Computed values

Mg8Ag2Au [C2/m] by r²SCAN => bulk modulus B 52 GPa
rutile tin dioxide [P42/mnm], uniaxially strained by -4.5% along [110], zero transverse strain by mBEEF => energy relative to the unstrained structure 42.22 meV atom⁻¹, axial stress under uniaxial loading (tensile positive) -24.45 GPa
Ti6CoSn2 [P-62m] by r²SCAN => elastic stiffness constant C11 195 GPa, elastic stiffness constant C12 87.3 GPa, elastic stiffness constant C13 77.6 GPa, elastic stiffness constant C33 192 GPa, elastic stiffness constant C44 78.8 GPa
Ni3Al on GaN(0001) by r²SCAN => γ_int 1.60 J/m²
tiemannite (mercury selenide), B(Hg), x_B = 12.5% by GGA-PBEsol (remark: doubtful) => theoretical largest energy gap near the Fermi level 0.331 eV [expt.: undoped HgSe (F-43m): band gap 0.0 eV (zero-gap material)]
Y3GaS6 [Cmc21], V(Y), Wyckoff position 8b at (0.18, 0.4, 0.09), most favourable chemical potential limit for the defect by r²SCAN with HSE06 band edges (remark: further charges may be stable) => defect formation energy at mid-gap 1.59 eV
Cs3K2AuBi2 [R-3m] by r²SCAN => cell volume per atom 43 Å3/atom
HfV3Si2C2 [P3m1] by LDA => electronic density of states near the Fermi level (within about 0.2 eV) 0.542 states/eV per atom